Al₂Ga₄N₄SbP (Cm, no. 8); SOGGA; volume of the conventional unit cell (Z = 2): 343.3 Å³; volume per atom: 14.31 Å³
orthorhombic zinc germanium dinitride (Pna2₁, no. 33); DFT-HSE06; unit cell volume (16 atoms): 181.9 Å³
Heusler InNi₂Zr (Fm3̄m, no. 225); PET-OMAD-S (machine-learned potential); cell volume (16 atoms): 241.9 Å³; volume per atom: 15.12 Å³
potassium metaarsenite (Pbcm, no. 57); DFT-PBEsol; unit-cell volume (16 atoms): 286.6 Å³